Calculated properties

compound & symmetry & method & v$_L$ (polycrystal) [km s⁻¹] & transverse sound velocity v$_t$ of the polycrystalline aggregate [km s⁻¹] & Debye temperature Θ$_D$ from the average sound velocity [K] \\
\hline
ordered Mg$_{0.5}$Zn$_{0.5}$Sc & Fm-3m & PET-OMAD-S (machine-learned potential) & 5.226 & 2.895 & 353.9 \\